In the lab, Ag3Sn (Pmmn) shows a melting point of 753 K. Within PET-MAD, by thermodynamic integration, ε-Ag$_{3}$Sn is found to have a melting point by a universal potential of 643 K, a heat of fusion by a universal potential of 29.2 kJ/mol and a change of volume on melting by a universal potential of 4.9 %.
Within PET-OMat, by thermodynamic integration, tetragonal Fe$_{3}$Co (No. 123) is found to have a melting point by a universal potential of 1349 K, a heat of fusion by a universal potential of 76.8 kJ/mol and a change of volume on melting by a universal potential of 3.8 %.
Within PET-MAD, by thermodynamic integration, tetragonal TaMo$_{7}$Ge$_{4}$Si$_{12}$ (No. 123) is found to have a melting point by a universal potential of 1750 K, a heat of fusion by a universal potential of 1027 kJ/mol and a change of volume on melting by a universal potential of 14.3 %.
rhombohedral ScPt$_{2}$Al$_{4}$ (No. 166) was studied in PET-MAD, by thermodynamic integration, where its melting point by a universal potential equals 1507 K, its heat of fusion by a universal potential equals 156.8 kJ/mol and its change of volume on melting by a universal potential equals 5.3 %.
Within PET-MAD, by thermodynamic integration, Sc2Rh6P (Fm-3m) is found to have a melting point by a universal potential of 1718 K, a heat of fusion by a universal potential of 224.1 kJ/mol and a change of volume on melting by a universal potential of 2.6 %.
orthorhombic Zr$_{2}$Te (No. 62) was studied in PET-MAD, by thermodynamic integration, where its melting point by a universal potential equals 1570 K, its heat of fusion by a universal potential equals 64.2 kJ/mol and its change of volume on melting by a universal potential equals 6.5 %.
Within PET-OMat, by thermodynamic integration, orthorhombic Pa$_{2}$Ni$_{9}$P (No. 47) is found to have a melting point by a universal potential of 1142 K, a heat of fusion by a universal potential of 169 kJ/mol and a change of volume on melting by a universal potential of 2.5 %.
Within PET-OMat, by thermodynamic integration, SmPt3Al9 (R32) is found to have a melting point by a universal potential of 1342 K, a heat of fusion by a universal potential of 290 kJ/mol and a change of volume on melting by a universal potential of 2.2 %.
Within PET-MAD, by thermodynamic integration, cubic WMo$_{3}$ (No. 225) is found to have a melting point by a universal potential of 2467 K, a heat of fusion by a universal potential of 182.8 kJ/mol and a change of volume on melting by a universal potential of 4.8 %.
L12 ScGa3 (Pm-3m) was studied in PET-MAD, by thermodynamic integration, where its melting point by a universal potential equals 1192 K, its heat of fusion by a universal potential equals 68.8 kJ/mol and its change of volume on melting by a universal potential equals 8.4 %.
Within PET-MAD, by thermodynamic integration, orthorhombic Mg$_{3}$Cu$_{3}$Ga$_{8}$ (No. 71) is found to have a melting point by a universal potential of 536 K, a heat of fusion by a universal potential of 108 kJ/mol and a change of volume on melting by a universal potential of 3.6 %.
orthorhombic BiSc$_{3}$Te$_{2}$ (No. 71) was studied in PET-MAD, by thermodynamic integration, where its melting point by a universal potential equals 1660 K, its heat of fusion by a universal potential equals 126.6 kJ/mol and its change of volume on melting by a universal potential equals 8.1 %.